Ba2TiRuO6 (P4/mmm) | DFT (PBEsol) (remark: doubtful; another spin order may be lower) | magnetic moment per formula unit: 0.52 μB
hexagonal MoO2 (P63/mmc, hexagonal) | r2SCAN+D4 | total magnetic moment: 0.00 μB per formula unit
trigonal KLiLu2O4 (P-3m1, trigonal) | hybrid DFT (HSE06) | magnetic moment per formula unit: 0.00 μB
orthorhombic CoFeNiRu (Fmmm, orthorhombic) | BEEF-vdW (remark: another spin order may be lower) | magnetic moment: 3.61 μB/formula unit
orthorhombic S3TeV2 (Imm2, orthorhombic) | DFT-LDA | total magnetization: 0.00 μB per formula unit
trigonal CuNaTe2Zn (P3m1, trigonal) | DFT (r2SCAN) | total spin moment: 0.00 μB/formula unit
orthorhombic F2Hf2O6W (Cmm2, orthorhombic) | DFT (r2SCAN) | net moment per formula unit: 0.00 μB
ScTa3Rh4 (P4/mmm) | DFT (PBE) | total spin moment: 0.00 μB per formula unit
cubic GdSi2 (Fd-3m, cubic) | DFT (r2SCAN) | net moment: 7.4 μB/formula unit
tetragonal Al5CuW2 (P4/mmm, tetragonal) | DFT (r2SCAN) | magnetic moment: 0.00 μB/formula unit
B2 AuYb | r2SCAN+rVV10 | net magnetic moment: 0.00 μB per formula unit
orthorhombic Sc2Se2Te (Fddd, orthorhombic) | r2SCAN+rVV10 | net magnetic moment: 0.00 μB per formula unit
hexagonal Mg3Pt (P63cm, hexagonal) | DFT (r2SCAN) | magnetic moment: 0.00 μB/formula unit
Li2NiCo(PO4)2 (P21/m) | r2SCAN+U | net moment: 0.00 μB/formula unit
orthorhombic BaS6SnZr2 (Pmc21, orthorhombic) | DFT (r2SCAN) | magnetic moment: 0.00 μB per formula unit
tetragonal Al4Fe3Ir (P4/mmm, tetragonal) | BEEF-vdW (remark: another spin order may be lower) | magnetic moment: 1.65 μB per formula unit
hexagonal Fe4ScTi (P63mc, hexagonal) | DFT (r2SCAN) | total magnetic moment per formula unit: 6.92 Bohr magnetons
orthorhombic BiClO2Sr (Cmcm, orthorhombic) | r2SCAN+rVV10 | magnetic moment: 0.00 μB/formula unit
trigonal AlYZn (P-3m1, trigonal) | DFT-LDA | total spin moment: 0.00 μB/formula unit
monoclinic Pu2Se6Tl3V (C2/m, monoclinic) | r2SCAN+rVV10 | total magnetic moment per formula unit: 12.0 μB
rhombohedral HfN2Sn (R3m, rhombohedral) | DFT (PBE) | net moment: 0.00 μB/formula unit
tetragonal C9Sr8Ti8 (P4/nmm, tetragonal) | DFT (r2SCAN) (remark: the magnetic order is undecided) | total magnetic moment: 1.14 μB/formula unit
Ba3La2Cu4O10 (I4mm) | DFT (PBEsol) (remark: the magnetic order is undecided) | total magnetic moment per formula unit: 0.49 μB
orthorhombic Ca2F8HgNa (Pmmm, orthorhombic) | DFT (r2SCAN) | total spin moment: 0.00 μB/formula unit
Mn2FeCoNi12 (I4/mmm) | DFT (PBEsol) (remark: another spin order may be lower) | total magnetic moment: 18.30 μB/formula unit
Mo2C (Pbcn) | DFT (r2SCAN) | net magnetic moment: 0.00 μB per formula unit
B20 CoGe (P213) | DFT (r2SCAN) (remark: the magnetic order is undecided) | net magnetic moment: 0.00 μB/formula unit
Pb3Mn5S8 (P3m1) | DFT (r2SCAN) (remark: not the ground state) | total spin moment per formula unit: 24.93 μB
orthorhombic perovskite NdO3Sc | DFT (r2SCAN) (remark: other calculations of this phase find no net moment) | total magnetic moment per formula unit: 3.0 μB
rock salt EuSe (Fm-3m, cubic) | DFT (r2SCAN) | net moment per formula unit: 7.0 μB
cubic AuLaSn (F-43m, cubic) | DFT (r2SCAN) | magnetic moment: 0.00 μB/formula unit
rhombohedral BrLuO4Y2 (R-3m, rhombohedral) | hybrid DFT (HSE06) | magnetic moment: 0.00 μB per formula unit